formula  symmetry  theory  result  experiment
Ag$_6$SF$_2$  P$\bar{3}$1m  r2SCAN meta-GGA  mean atomic volume 16.1 Å³ per atom  -
La$_6$Sb$_3$Se$_2$S  C2/m  r²SCAN+rVV10  Re ε$_r$ at 633 nm wavelength 6.9; ε$_2$ at 633 nm 5.3  -
InSb$_3$Te$_6$  P2$_1$/m  r²SCAN+rVV10  conduction-band effective mass 0.18 m_e  -
K$_2$Ag$_2$SnS$_4$  P2/c  r²SCAN+rVV10  hull distance 0.0 meV per atom; cohesion energy 3.45 eV/atom; density 4.04 g/cm³; DFT+SOC formation energy -0.782 eV/atom  K2Ag2SnS4 (orthorhombic): density = 3.954 g/cm³ (calculated from X-ray cell)
IrAuZn  P4/nmm  r2SCAN meta-GGA  volume-normalized absorption cross section of a small nanosphere in water (400–700 nm) 14 μm²/μm³; volume-normalized absorption cross section of a small nanosphere in water (700–1350 nm) 3.9 μm²/μm³  -
Sr$_3$PtAl$_3$Ge$_2$  P$\bar{6}$2m  r2SCAN meta-GGA  Al quadrupolar coupling magnitude 6.81 MHz; highest zero-field quadrupole resonance frequency of the Al nuclei 1.96 MHz; electric field gradient V$_{zz}$ at Ge -18.8 ×10²¹ V/m²; EFG asymmetry (Ge) 0.00; Ge quadrupolar coupling magnitude 88.9 MHz; highest zero-field quadrupole resonance frequency of the Ge nuclei 14.8 MHz  -
Fm-3m ScSe(100) on Cc Cu2SiS3(010)  -  r²SCAN+rVV10  shortest film–substrate distance 2.57 Å; potential step due to the interface dipole -1.30 eV  -
PrZn$_2$N$_2$  P$\bar{3}$m1  DFT (PBEsol)  K$_0$ 145 GPa  -